Simulation summary

Cu2FeMnN2Ni4 (space group I4/mmm, tetragonal) / GGA-PBEsol (remark: not the ground state) / E_form -0.09 eV/atom
As4Eu3Ga2 (space group C2/c, monoclinic) / r2SCAN+rVV10 / E_form -1.06 eV/atom